formula; symmetry; method; result
Ge₆Ru₇Sc₄; #229; LDA; electronic DOS in a window of about ±0.4 eV centered on the Fermi energy 0.725 states/eV per atom
CrMn₂Na₂O₆; #5; r2SCAN+U; "E above hull 17 meV per atom; density ρ 4.13 g cm⁻³"